intermetallic Ba8Sr2Zn in Immm | r2SCAN | single-crystal elastic constant C11 18.5 GPa | single-crystal elastic constant C12 0.7 GPa | single-crystal elastic constant C13 4.8 GPa | single-crystal elastic constant C22 23.1 GPa | single-crystal elastic constant C23 6.3 GPa | single-crystal elastic constant C33 22.3 GPa
intermetallic NbCuZnIn in Pmmm | r2SCAN | single-crystal elastic constant C11 185 GPa | single-crystal elastic constant C12 103 GPa | single-crystal elastic constant C13 94.6 GPa | single-crystal elastic constant C22 212 GPa | single-crystal elastic constant C23 102 GPa | single-crystal elastic constant C33 214 GPa